r2SCAN with HSE06 band edges gives F on S's site in KCu4AsS4 (P21) (site 2a at 0.34 0.44 0.95) a unpaired electrons (charge +1) of 0.00, a unpaired electrons (charge 0) of 1 and a unpaired electrons (charge -1) of 0.00.

vdW-DF2 gives LaRhSc (P4/nmm, tetragonal) (remark: doubtful: it relaxed to a cell whose proportions differ from the given one's by over 8%) a volume of 26 Å³ per atom.

DFT (r2SCAN) predicts that Mo3Rh (Pm-3n) has a density of states within about 0.2 eV of the Fermi level of 1.227 states/eV per atom.

r2SCAN+U gives CeKO₂ (R-3m, rhombohedral) a formation energy of -3.0 eV per atom.

r2SCAN with spin–orbit coupling gives conduction-band electrons in Se₄SiSn (P-42c, tetragonal) (remark: The undoped crystal's own electrons and holes change the coefficient by 10 μV/K or more up to 10¹⁸ per cm³ at 900 K, and the second set's often at heavier doping and lower temperature too. Those values hang on the gap, and on giving electrons and holes the same relaxation time. r2SCAN usually makes a gap too narrow. HSE06 gives these bands a gap of 1.22 eV) a highest power factor over relaxation time (with a coefficient of at least 100 microvolt per K, 300 K) of 1.7 ×10¹⁰ W/(m K² s) and a highest power factor over relaxation time (with a coefficient of at least 100 microvolt per K, 600 K) of 8.7 ×10¹⁰ W/(m K² s).

DFT (r2SCAN) gives a (100)-oriented surface of perovskite-type BRh₃Y (Pm-3m, cubic) (Rh₂B-terminated, with YRh beneath) a work function of 5.3 eV.

r2SCAN with HSE06 band edges gives a Cl_O center in molybdic anhydride (P6₃/m, hexagonal) (6h site at (0.01, 0.28, 0.25)) (remark: further charges may be stable) an emission width at 300 K (hole capture at charge 0) of 0.56 eV.

DFT (r2SCAN) predicts that CuSiP2 (I-42d) has a colour CIELAB (L*) of 46, a colour CIELAB (a*) of 16, a colour CIELAB (b*) of -21 and a colour CIELAB (C*) of 26.